Compound  Space group  Method  Remark  Result
BaCr2Zn9  P6/mmm  PBE  -  net moment 0.00 μB per formula unit
spessartine (Mn3Al2Si3O12)  -  LAK  in its own antiferromagnetic order  magnetic moment per formula unit 0.00 μB
Co4NiRu  P-6  r²SCAN  -  net moment per formula unit 8.91 μB
RbVF3  Pm-3m, No. 221  MS-PBEl  -  magnetic moment 0.00 μB per formula unit
CuPaO3  C2/m, No. 12  r²SCAN  -  magnetic moment 0.00 μB/formula unit
ThP2  Pnma, No. 62  r²SCAN  -  net magnetic moment 0.00 μB per formula unit
AuScSe2  R-3m, No. 166  r²SCAN  -  magnetic moment 0.00 μB/formula unit
OsB4  I4_1/acd, No. 142  HSE06  -  total magnetic moment 0.00 μB/formula unit